## spinel MgRh2O4
r2SCAN+U results
volume of the unit cell: 624.4 Å³
number of atoms in the cell: 56

## ScMnRuGe2 [I-4m2]
MACE-MPA-0 (machine-learned potential) results
volume of the unit cell: 166.2 Å³
number of atoms in the cell: 10

## Pb2InPO6 [P4/mmm]
DFT-LDA results
volume of the unit cell: 120.6 Å³
number of atoms in the cell: 10

## Ni2Cu5 [C2/m]
MACE-MPA-0 (machine-learned potential) results
volume of the unit cell: 163.2 Å³
number of formula units Z: 2

## Ra2GdNpO6 [Fm-3m]
r²SCAN results
volume of the unit cell: 692.4 Å³
number of atoms in the cell: 40

## ordered Mg0.25Zn0.75O [Cc]
GGA-PBEsol results
volume of the unit cell (32 atoms): 379.4 Å³
volume per atom: 11.86 Å³

## TaS2 [P63/mmc]
r²SCAN results
volume of the unit cell (6 atoms): 123.1 Å³

## ThSe3 [P21/m]
rev-vdW-DF2 results
volume of the unit cell (Z = 2): 231.2 Å³
volume per atom: 28.90 Å³